{"compound": "RuFe2Ni", "space_group": "P4/mmm", "method": "SevenNet-l3i5 (machine-learned potential)", "conventional cell volume [Å³]": 48.51, "number of atoms in the cell": 4}
{"compound": "TiRu2In", "space_group": "Fm-3m", "method": "rev-vdW-DF2", "unit cell volume [Å³]": 250.5, "number of formula units Z": 4, "volume per atom [Å³]": 15.65}
{"compound": "WPt2Ni2", "space_group": "C2/m", "method": "MACE-MPA-0 (machine-learned potential)", "cell volume [Å³]": 137.9, "number of formula units Z": 2}
{"compound": "Cs2As6Te", "space_group": "P-1", "method": "r2SCAN+rVV10", "cell volume [Å³]": 660.4, "number of formula units Z": 2}
{"compound": "CdZn5Te6", "space_group": "P-4m2", "method": "PET-OMat-S (machine-learned potential)", "unit cell volume (12 atoms) [Å³]": 367.4, "volume per atom [Å³]": 30.62}
{"compound": "face-centered cubic palladium", "method": "r2SCAN+SOC", "volume of the unit cell (4 atoms) [Å³]": 59.78}
{"compound": "Sr2CN2F2", "space_group": "P-3m1", "method": "PET-MAD-S 1.6 (machine-learned potential)", "volume of the unit cell (7 atoms) [Å³]": 118.0}
{"compound": "Na7Ag5Sb4O16", "space_group": "P2", "method": "SevenNet-l3i5 (machine-learned potential)", "unit cell volume [Å³]": 441.7, "number of formula units Z": 1}
{"compound": "Sc3SbO3", "space_group": "C2/m", "method": "SevenNet-l3i5 (machine-learned potential)", "unit-cell volume [Å³]": 447.1, "number of formula units Z": 4, "volume per atom [Å³]": 15.97}
{"compound": "In8Sn3", "space_group": "C2/m", "method": "GGA-PBEsol", "unit-cell volume (Z = 2) [Å³]": 568.6}
{"compound": "MgLa2TiO6", "space_group": "P4/mmm", "method": "GGA-PBEsol", "unit-cell volume [Å³]": 118.0, "number of formula units Z": 1}
{"compound": "ReVS4", "space_group": "P-6m2", "method": "DFT-LDA", "unit-cell volume [Å³]": 94.37, "number of atoms in the cell": 6, "volume per atom [Å³]": 15.73}
{"compound": "CuIn4", "space_group": "P4/mmm", "method": "r2SCAN+rVV10", "conventional cell volume [Å³]": 116.4, "number of formula units Z": 1}
{"compound": "KSrMg4", "space_group": "F-43m", "method": "SCAN", "unit cell volume (24 atoms) [Å³]": 773.7}
{"compound": "Zr2CSi", "space_group": "Pmmn", "method": "PET-OMat-S (machine-learned potential)", "unit cell volume (Z = 2) [Å³]": 130.0, "volume per atom [Å³]": 16.25}
{"compound": "Cu3In2GaTe6", "space_group": "Cm", "method": "HSE", "unit cell volume [Å³]": 711.3, "number of formula units Z": 2, "volume per atom [Å³]": 29.64}
{"compound": "HfTiSnO6", "space_group": "P312", "method": "SevenNet-l3i5 (machine-learned potential)", "cell volume V (Z = 1) [Å³]": 105.9}
{"compound": "ZnAl2SiAs4", "space_group": "I-42m", "method": "r²SCAN", "volume of the unit cell [Å³]": 354.9, "number of formula units Z": 2}
{"compound": "LaPd2P2", "space_group": "I4/mmm", "method": "r²SCAN", "volume of the conventional unit cell [Å³]": 176.4, "number of formula units Z": 2}
{"compound": "SiSn", "space_group": "Fm-3m", "method": "GGA-PBEsol", "volume of the unit cell [Å³]": 173.8, "number of formula units Z": 4, "volume per atom [Å³]": 21.72}
{"compound": "In12C2P3N", "space_group": "P1", "method": "r²SCAN", "unit cell volume (18 atoms) [Å³]": 370.3}
{"compound": "cubic strontium stannate", "space_group": "Pm-3m", "method": "r²SCAN", "volume of the unit cell (Z = 1) [Å³]": 67.27}
{"compound": "Zn2SiTe4", "space_group": "I-42m", "method": "r2SCAN+rVV10", "unit cell volume (14 atoms) [Å³]": 416.9}
{"compound": "Ca2C6P", "space_group": "P-3m1", "method": "r2SCAN+rVV10", "unit-cell volume [Å³]": 122.6, "number of atoms in the cell": 9}